## Ag2S in P212121, electrons
r²SCAN + spin-orbit coupling results
remark: The undoped crystal's own electrons and holes change the coefficient by 10 μV/K or more up to 10¹⁹ per cm³ at 300 K, up to 10¹⁹ at 600 K and up to 10²⁰ at 900 K, and the second set's often at heavier doping and lower temperature too. Those values hang on the overlap, and on giving electrons and holes the same relaxation time. r2SCAN can close a real gap. HSE06 gives these bands a gap of 0.11 eV
Seebeck coefficient at 300 K (doping 1e+18 per cm³): -60 μV/K
Seebeck coefficient at 300 K (doping 1e+19 per cm³): -81 μV/K
Seebeck coefficient at 300 K (doping 1e+20 per cm³): -43 μV/K

## 3R-CCl$_2$Lu$_2$, positive charge carriers (holes)
r²SCAN + spin-orbit coupling results
remark: The undoped crystal's own electrons and holes change the coefficient by 10 μV/K or more up to 10¹⁹ per cm³ at 900 K, and the second set's often at heavier doping and lower temperature too. Those values hang on the gap, and on giving electrons and holes the same relaxation time. r2SCAN usually makes a gap too narrow. HSE06 gives these bands a gap of 1.68 eV
Seebeck coefficient at 300 K (doping 1e+18 per cm³): 700 μV/K
Seebeck coefficient at 300 K (doping 1e+19 per cm³): 503 μV/K
Seebeck coefficient at 300 K (doping 1e+20 per cm³): 309 μV/K
Seebeck coefficient at 300 K (doping 1e+21 per cm³): 153 μV/K

## cubic N$_4$Zr$_3$, CB electrons
HSE06 + spin-orbit coupling results
Seebeck coefficient at 300 K (doping 1e+18 per cm³): -434 μV/K
Seebeck coefficient at 300 K (doping 1e+19 per cm³): -241 μV/K
Seebeck coefficient at 300 K (doping 1e+20 per cm³): -85 μV/K
Seebeck coefficient at 300 K (doping 1e+21 per cm³): -22 μV/K

## HLaO in P4/nmm, #129, CB electrons
r²SCAN + spin-orbit coupling results
Seebeck coefficient at 300 K (doping 1e+18 per cm³): -442 μV/K
Seebeck coefficient at 300 K (doping 1e+19 per cm³): -249 μV/K
Seebeck coefficient at 300 K (doping 1e+20 per cm³): -91 μV/K
Seebeck coefficient at 300 K (doping 1e+21 per cm³): -44 μV/K

## AsBaNSr$_2$ in P4/mmm, #123, positive charge carriers (holes)
HSE06 + spin-orbit coupling results
Seebeck coefficient at 300 K (doping 1e+18 per cm³): 414 μV/K
Seebeck coefficient at 300 K (doping 1e+19 per cm³): 226 μV/K
Seebeck coefficient at 300 K (doping 1e+20 per cm³): 90 μV/K
Seebeck coefficient at 300 K (doping 1e+21 per cm³): 46 μV/K

## Br$_2$NbSe$_2$ in P$\bar{1}$, #2, CB electrons
r²SCAN + spin-orbit coupling results
remark: The undoped crystal's own electrons and holes change the coefficient by 10 μV/K or more up to 10¹⁸ per cm³ at 900 K, and the second set's often at heavier doping and lower temperature too. Those values hang on the gap, and on giving electrons and holes the same relaxation time. r2SCAN usually makes a gap too narrow. HSE06 gives these bands a gap of 1.84 eV
Seebeck coefficient at 300 K (doping 1e+18 per cm³): -616 μV/K
Seebeck coefficient at 300 K (doping 1e+19 per cm³): -418 μV/K
Seebeck coefficient at 300 K (doping 1e+20 per cm³): -225 μV/K
Seebeck coefficient at 300 K (doping 1e+21 per cm³): -76 μV/K

## O$_2$Te in Pmc2$_1$, #26, CB electrons
HSE06 + spin-orbit coupling results
Seebeck coefficient at 300 K (doping 1e+18 per cm³): -589 μV/K
Seebeck coefficient at 300 K (doping 1e+19 per cm³): -392 μV/K
Seebeck coefficient at 300 K (doping 1e+20 per cm³): -208 μV/K
Seebeck coefficient at 300 K (doping 1e+21 per cm³): -75 μV/K

## Cu$_3$O$_4$P in I$\bar{4}$2m, #121, positive charge carriers (holes)
HSE06 + spin-orbit coupling results
Seebeck coefficient at 300 K (doping 1e+18 per cm³): 714 μV/K
Seebeck coefficient at 300 K (doping 1e+19 per cm³): 516 μV/K
Seebeck coefficient at 300 K (doping 1e+20 per cm³): 321 μV/K
Seebeck coefficient at 300 K (doping 1e+21 per cm³): 148 μV/K